Computed values

Crystal, Space group, Method, Largest d for like polarisations at 1064 nm [pm/V], Powder's d at 1064 nm [pm/V], Phase-matched d²/n³ at 1064 nm [pm²/V²], Phase-matched effective d at 1064 nm in the best direction [pm/V]
La3BiO4Br4, Pmm2, "at 1064 nm, r2SCAN carried to HSE06's gap by Miller's rule", 2.89, 2.39, 0.428, 2.06